Calculated properties

According to r2SCAN meta-GGA, MgPtGe in F-43m has an average Bader volume of Mg of 5.8 Å^3, an average Bader volume of Pt of 29.2 Å^3 and an average Bader volume of Ge of 20.0 Å^3.
According to r2SCAN meta-GGA, Ca2Mn2O2SeS in Cm has an average Bader volume of Ca of 13.1 Å^3, an average Bader volume of Mn of 13.4 Å^3, an average Bader volume of O of 16.1 Å^3, an average Bader volume of Se of 34.1 Å^3 and an average Bader volume of S of 31.1 Å^3.
At the r2SCAN meta-GGA level, the Ca-Au-Bi compound Ca6Au5Bi in Cmmm shows an average Bader volume of Ca of 14.1 Å^3, an average Bader volume of Au of 34.1 Å^3 and an average Bader volume of Bi of 41.1 Å^3.
According to r2SCAN meta-GGA, CaPt5As (calcium platinum arsenide) in P4/mmm has an average Bader volume of Ca of 10.4 Å^3, an average Bader volume of Pt of 18.9 Å^3 and an average Bader volume of As of 12.5 Å^3.